Task: estimate the PBE0 result for the complex formed by a phosphorus atom occupying a silicon lattice site and a hydrogen interstitial defect in zircon (ZrSiO4).
Answer: charge-state transition level (0/+2) referenced to the VBM 4.66 eV and charge-state transition level (-2/0) referenced to the VBM 6.22 eV